DFT results

FeCoAl2 (P4/mmm); DFT-PBEsol; unit cell volume (Z = 1): 45.44 Å³
CuBiSe$_2$ (Pnma); r²SCAN+rVV10; unit cell volume: 393.0 Å³; number of atoms in the cell: 16
Ga$_3$Tl$_6$ZrHf$_2$ (Fmmm); PET-MAD-S 1.6 (machine-learned potential); unit cell volume (Z = 4): 1038 Å³
Ti$_2$NiAgF$_{11}$ (C2/m); PBE+U; unit cell volume (Z = 2): 405.3 Å³
AlCdAuTe$_3$ (Cm); HISS; unit cell volume (Z = 2): 376.4 Å³
CrZrVHfN$_4$ (Pmm2); PET-OMat-S (machine-learned potential); unit cell volume: 84.08 Å³; number of atoms in the cell: 8; volume per atom: 10.51 Å³
Cs$_2$FI (R$\bar{3}$m); vdW-DF-cx; unit cell volume (hexagonal axes): 456.8 Å³; number of formula units Z: 3; volume per atom: 38.06 Å³
ScLaAs$_2$ (R$\bar{3}$m); DFT-PBE; unit cell volume (hexagonal axes): 299.4 Å³; number of formula units Z: 3; volume per atom: 24.95 Å³